Crystal & Symmetry & Functional & Result \\
\hline
perovskite calcium zirconium sulfide & - & r2SCANh & calculated E$_{g}$ (direct) 2.09 eV; calculated band gap including spin-orbit coupling 2.07 eV; volumetric mass density 3.40 g/cm3; E$_{compound}$ − E$_{competing}$ phases 33 meV atom⁻¹ \\
LiPb2NpTe4 & P2/m & HSE06 & calculated E$_{g}$ (direct) 1.38 eV \\